First-principles data

At the LDA level, Li2ClI (Amm2, No. 38) shows a unit cell volume of 179.8 Å³, a number of atoms in the cell of 8 and a volume per atom of 22.47 Å³.
According to PBE, BaSrTi2O6 (barium strontium titanium oxide) (Pmm2, No. 25) has a unit cell volume of 128.0 Å³ and a number of atoms in the cell of 10.
At the PBE level, CaFeO2Cl (C2/m) shows a unit cell volume (Z = 4) of 330.4 Å³.
At the PET-OMat-S (machine-learned potential) level, HfTi3Mn2 (P4/mmm) shows a unit cell volume of 92.31 Å³, a number of formula units Z of 1 and a volume per atom of 15.39 Å³.
At the PET-OMat-S (machine-learned potential) level, the V-Co-Mg compound V2CoMg (F-43m, No. 216) shows a unit cell volume (Z = 4) of 220.3 Å³.
According to vdW-DF-C09, SnSi2O6 (C2, No. 5) has a unit cell volume (18 atoms) of 233.0 Å³ and a volume per atom of 12.95 Å³.
At the r²SCAN+rVV10 level, Ba5Sn6O15 (P-3m1) shows a unit cell volume of 422.0 Å³ and a number of atoms in the cell of 26.
At the mBEEF level, CuAlSiO4 (Imma) shows a unit cell volume of 257.7 Å³, a number of atoms in the cell of 28 and a volume per atom of 9.202 Å³.